Fe<sub>2</sub>Pd<sub>2</sub>Pt in Immm, orthorhombic
functional: r2SCAN + spin-orbit coupling
orbital magnetic moment of platinum with spins along the a axis: 0.096 μ_B

Ba<sub>2</sub>NiCuSb<sub>2</sub> in P-6m2, hexagonal
functional: r2SCAN + spin-orbit coupling
orbital moment of Ni for c-axis magnetisation: 0.028 μ_B
orbital magnetic moment of nickel with spins along the a axis: 0.027 μ_B

TaCo2Au in P4/mmm
functional: r2SCAN + spin-orbit coupling
orbital moment of Co for c-axis magnetisation: 0.071 μ_B
orbital magnetic moment of cobalt with spins along the a axis: 0.059 μ_B

TaFe4Sn in F-43m
functional: r2SCAN + spin-orbit coupling
orbital magnetic moment of tantalum with spins along the a axis: -0.052 μ_B
orbital magnetic moment of iron with spins along the a axis: 0.060 μ_B
orbital magnetic moment of tin with spins along the a axis: 0.004 μ_B

InTi<sub>4</sub>Se<sub>8</sub> in F-43m, cubic
functional: r2SCAN + spin-orbit coupling
orbital moment of Ti for c-axis magnetisation: -0.009 μ_B
orbital magnetic moment of titanium with spins along the a axis: -0.010 μ_B

MgHfCoPt in F-43m, cubic
functional: r2SCAN + spin-orbit coupling
orbital moment of Co for c-axis magnetisation: 0.049 μ_B
orbital moment of Pt for c-axis magnetisation: 0.030 μ_B
orbital magnetic moment of cobalt with spins along the a axis: 0.052 μ_B

MnCoB<sub>2</sub> in Pmc2<sub>1</sub>, orthorhombic
functional: r2SCAN + spin-orbit coupling
μ<sub>orb</sub> of Co (spins ∥ b): 0.022 μ_B
orbital magnetic moment of cobalt with spins along the a axis: 0.011 μ_B

BaCoWO6 in C2
functional: r2SCAN + spin-orbit coupling
cobalt orbital moment m<sub>orb</sub> for the [−0.72 0 1] spin direction: 0.025 μ_B
cobalt orbital moment m<sub>orb</sub> for the [1 0 0.58] spin direction: 0.024 μ_B

BaMnF<sub>6</sub> in R-3, rhombohedral
functional: r2SCAN + spin-orbit coupling
orbital moment of Mn for c-axis magnetisation: -0.018 μ_B